First-principles data

- tetragonal HfNbZn$_6$ (P4/mmm): DFT-PBEsol density of electronic states g(E) within roughly 0.2 eV on either side of the Fermi level 0.492 states/eV per atom, shear modulus (VRH average) 62.38 GPa, Young's modulus E in the Hill approximation 160.7 GPa, C11 174.0 GPa, C12 106.2 GPa, C13 99.05 GPa
- monoclinic La$_2$Ni$_3$Si$_2$ (C2/m), (001) face, slab thickness = 17.8 Å: DFT-HSE06 density of electronic states g(E) within roughly 0.2 eV on either side of the Fermi level 0.510 states/eV per atom
- hexagonal Mg$_2$InN (P6$_3$/mmc): DFT-HSE06 density of electronic states g(E) within roughly 0.2 eV on either side of the Fermi level 0.188 states/eV per atom
- monoclinic Cu$_2$In$_2$Sb (C2/m), (110) face, slab thickness = 10.5 Å: DFT-PBEsol density of electronic states g(E) within roughly 0.2 eV on either side of the Fermi level 0.326 states/eV per atom
- tetragonal PbHgZnTe$_3$ (I4mm), under 1 GPa pressure: vdW-DF3-opt2 density of electronic states g(E) within roughly 0.2 eV on either side of the Fermi level 0.507 states/eV per atom
- monoclinic Zr$_2$NiGe (P2$_1$/m): N12 density of electronic states g(E) within roughly 0.2 eV on either side of the Fermi level 0.987 states/eV per atom
- rhombohedral FeZnPb$_2$O$_6$ (R3): LDA+U density of electronic states g(E) within roughly 0.2 eV on either side of the Fermi level 0.198 states/eV per atom, spin polarization near the Fermi level -70.90 %, maximum site-projected spin moment 4.135 μB
- orthorhombic Zr$_3$Ga$_4$ (Immm): SOGGA11 density of electronic states g(E) within roughly 0.2 eV on either side of the Fermi level 0.486 states/eV per atom
- Au3In4Sn2 (I-4m2), (100) surface, 9.3 Å film: DFT-r2SCAN density of electronic states g(E) within roughly 0.2 eV on either side of the Fermi level 0.384 states/eV per atom
- hexagonal Ba$_4$Co$_2$AuZn (P$\bar{6}$m2): r2SCAN+rVV10 density of electronic states g(E) within roughly 0.2 eV on either side of the Fermi level 1.071 states/eV per atom, spin polarization near the Fermi level -32.24 %, maximum site-projected spin moment 1.770 μB
- trigonal ordered Ti$_{0.5}$Hf$_{0.5}$SSe (P$\bar{3}$m1), under 6 GPa pressure: rVV10 density of electronic states g(E) within roughly 0.2 eV on either side of the Fermi level 0.214 states/eV per atom
- orthorhombic HfCoSi$_2$ (Cmcm): r2SCAN+rVV10 density of electronic states g(E) within roughly 0.2 eV on either side of the Fermi level 0.376 states/eV per atom